Calculated properties

According to r²SCAN, ErNb₂Fe₉ (R3̄m) has an average energy of a set of vacancies of 2.37 eV.

At the GGA-PBEsol level, Sr₄ZnCdSn₄O₂S₁₂ (P4̄) shows a G_VRH of 19.24 GPa, a Hill-averaged Young's modulus of 50.22 GPa, a C11 of 69.79 GPa, a C12 of 34.93 GPa and a C13 of 24.68 GPa.

According to r²SCAN+U, CrV₂O₇ (Pa3̄) has an EFG tensor eigenvalue Vzz for Cr of 7.66 ×10²¹ V/m², an EFG asymmetry (Cr) of 0.00, a Cr quadrupolar coupling constant CQ (absolute value) of 27.8 MHz, a highest nuclear quadrupole resonance frequency of chromium of 13.9 MHz, an EFG tensor eigenvalue Vzz for V of 2.20 ×10²¹ V/m² and an EFG asymmetry (V) of 0.00.

According to r²SCAN, TiPt₆Sb (P4/mmm) has a R at λ = 450 nm of 61 %, a R at λ = 550 nm of 59 %, a R at λ = 633 nm of 58 % and a R at λ = 650 nm of 58 %.

At the HSE level, PaGeMoO₆ (P3̄1c) shows a maximum absolute site-projected moment within Mo spheres of 1.79 μB.

At the r²SCAN+rVV10 level, Rb₂TlNpS₄ (P2/m) shows an n-type DOS effective mass of 4.7 m0, a Nc at 300 K of 2.6e+20 cm^-3, a gap to the next-higher conduction band in the same spin channel of 0.17 eV, a hole effective mass of 1.3 m0, a hole DOS effective mass of 1.3 m0 and a NV (300 K) of 3.9e+19 cm^-3.

At the r²SCAN+rVV10 level, C9H3N3 (P21) shows a convex hull distance ΔE_hull of 385 meV per atom, an E_coh per atom of 5.78 eV atom⁻¹ and a crystallographic density Dx of 1.33 g/cm3.

According to MACE-MPA-0 (machine-learned potential), V₅CrMn₆ (Immm) has a volume per atom of 11.9 Å^3/atom.